Simulation summary

Task: estimate the DFT-r2SCAN result for MgSr3Ge2O8 (space group C2/c, No. 15).
Answer: K0 97 GPa

Q: What does r²SCAN+U give for K2Co(SeO4)2·6H2O (space group P2_1/c, No. 14)?
A: The onset of opposite-spin states below the top of the valence band is 0.28 eV and the onset of opposite-spin states above the bottom of the conduction band is 0.02 eV.